First-principles data

formula  space group  functional  result
Mg3ZnO4  R-3m  DFT (PBEsol)  cell volume (hexagonal axes) 226.5 Å³; number of formula units Z 3; volume per atom 9.437 Å³
SrBr2  Pnma  r2SCAN+rVV10  unit cell volume 408.8 Å³; number of formula units Z 4; volume per atom 34.07 Å³
Fe2Ni9Cu  P4/mmm  PET-OMat-S (machine-learned potential)  conventional cell volume 131.8 Å³; number of atoms in the cell 12
MnI2  Pna2_1  r2SCAN+U+rVV10  unit cell volume 469.0 Å³; number of atoms in the cell 12
Sb2Si3S6  P-1  r2SCAN+rVV10  unit cell volume 1117 Å³; number of atoms in the cell 44
Ti5Sn  Cmmm  hybrid DFT (HSE06)  cell volume (12 atoms) 212.3 Å³
Cl2O4  P2_1  rev-vdW-DF2  cell volume 210.7 Å³; number of atoms in the cell 12; volume per atom 17.56 Å³
ScTi5N4  C2/m  DFT (r2SCAN)  volume of the unit cell (Z = 2) 233.2 Å³; volume per atom 11.66 Å³
Na6AgAuO2  P-6m2  r2SCAN50  unit cell volume (10 atoms) 237.0 Å³
LaLuVO5  Pnma  hybrid DFT (HSE06)  unit cell volume (Z = 4) 445.4 Å³
CsAlTiO4  R-3m  r2SCAN+U  volume of the unit cell (hexagonal axes) 837.1 Å³; number of formula units Z 6; volume per atom 19.93 Å³
delta-LiAlO2  -  DFT (PBEsol)  unit cell volume 125.1 Å³; number of atoms in the cell 16; volume per atom 7.818 Å³
LaMg6Al2  P4/mmm  DFT (r2SCAN)  conventional cell volume 210.2 Å³; number of formula units Z 1; volume per atom 23.35 Å³
Rb2CsKAg4Te4  C2/m  hybrid DFT (HSE06)  unit cell volume (24 atoms) 852.4 Å³; volume per atom 35.52 Å³
Sr2GaOsO6  Fm-3m  DFT (r2SCAN)  cell volume 479.2 Å³; number of atoms in the cell 40
Gd2C  R-3m  r2SCAN+rVV10  volume of the conventional unit cell (hexagonal axes) 208.2 Å³; number of formula units Z 3